Simulation summary

TaW2Ti (C2/m) was studied in PBEsol, where its unit-cell volume (8 atoms) equals 128.7 Å³.

CaMgAsCl (No. 166) was studied in r2SCAN+D3(BJ), where its unit-cell volume (hexagonal axes) equals 580.9 Å³ and its number of atoms in the cell equals 24.